Computed values

MgPtAs (No. 216); DFT (PBEsol); unit cell volume 221.0 Å³; number of formula units Z 4
DyMn₃Si (No. 129); r2SCAN meta-GGA; volume of the conventional unit cell 174.8 Å³; number of formula units Z 2; volume per atom 17.48 Å³
InGaSbP (No. 129); GAM; volume of the unit cell 214.6 Å³; number of formula units Z 2; volume per atom 26.83 Å³
RuCoAl₂ (No. 123); SevenNet-l3i5 (machine-learned potential); unit cell volume (4 atoms) 50.76 Å³
MgTa₂S₄ (No. 58); r2SCAN meta-GGA; volume of the conventional unit cell 250.3 Å³; number of formula units Z 2
LaSbAs₂ (No. 8); r2SCAN+rVV10; volume of the conventional unit cell 210.3 Å³; number of formula units Z 2
ZrFe₄Ga₄Al₄ (No. 139); r2SCAN meta-GGA; volume of the conventional unit cell (Z = 2) 367.6 Å³
Co₂ZnGa (No. 139); r2SCAN meta-GGA; unit cell volume (8 atoms) 94.16 Å³
Zr₈Zn₂GaPd (No. 89); PET-OMat-S (machine-learned potential); unit cell volume (12 atoms) 242.7 Å³
Mg₂ScAg (No. 123); DFT (PBEsol); cell volume (Z = 1) 80.66 Å³; volume per atom 20.16 Å³
TiTaFeCo (No. 216); DFT (PBEsol); unit cell volume 212.4 Å³; number of atoms in the cell 16
PbRu₂ZrO₆ (No. 123); DFT-LDA (remark: doubtful); volume of the unit cell 114.0 Å³; number of atoms in the cell 10
AlBN₂ (No. 38); DFT-LDA; unit cell volume 81.59 Å³; number of formula units Z 2
PdInSn (No. 38); PET-OMat-S (machine-learned potential); cell volume 132.2 Å³; number of atoms in the cell 6
LaCu₂HgSi (No. 107); r2SCAN+SOC; unit cell volume 190.7 Å³; number of atoms in the cell 10
MnScTiO₄ (No. 74); r2SCAN meta-GGA; volume of the unit cell (Z = 4) 329.0 Å³
BaNi₃O₆ (No. 162); r2SCAN+U; volume of the conventional unit cell 128.3 Å³; number of formula units Z 1
Sn₂Pb₃Si₃ (No. 156); PET-OMAD-S (machine-learned potential); cell volume V 229.2 Å³; number of formula units Z 1
Mn₅Co₆Si (No. 71); r2SCAN meta-GGA; cell volume (Z = 2) 270.5 Å³; volume per atom 11.27 Å³
ordered W₀.₅Mo₀.₅N (No. 156); DFT (PBEsol); cell volume V (4 atoms) 46.10 Å³; volume per atom 11.52 Å³
Ti5VN6 (C2/m); r2SCAN meta-GGA; unit cell volume 225.3 Å³; number of formula units Z 2
AlB₂As₃ (No. 156); DFT (PBEsol); unit-cell volume (6 atoms) 99.09 Å³; volume per atom 16.52 Å³
LaAgSeTe (R-3m); HSE06 hybrid DFT; conventional cell volume (hexagonal axes, Z = 6) 713.3 Å³
Sc₂TiPd₄SbTe₃ (No. 111); r2SCAN meta-GGA; unit-cell volume (Z = 1) 251.0 Å³
Ni₂GeO₄ (No. 227); DFT (PBEsol); unit cell volume 551.3 Å³; number of formula units Z 8
ordered AlP₀.₂As₀.₂Sb₀.₆ (No. 44); SevenNet-l3i5+D3(BJ) (machine-learned potential); conventional cell volume (20 atoms) 517.8 Å³
BaMg₄Pd (No. 51); r2SCAN meta-GGA; conventional cell volume 317.2 Å³; number of atoms in the cell 12; volume per atom 26.43 Å³
MgPd₅ (No. 65); DFT-LDA; cell volume 172.1 Å³; number of atoms in the cell 12
Ga2AsSb (R3m); DFT-LDA; unit cell volume (hexagonal axes) 600.1 Å³; number of formula units Z 6
Ni₂PtGe (No. 140); r2SCAN meta-GGA; volume of the conventional unit cell (Z = 4) 201.0 Å³
TaNbRh₄Al₆ (No. 139); HSE06 hybrid DFT; unit-cell volume 341.2 Å³; number of formula units Z 2; volume per atom 14.22 Å³
Cs₂CdSn₃Se₈ (No. 19); revPBE (remark: it relaxed far from the starting structure); unit cell volume 2425 Å³; number of formula units Z 4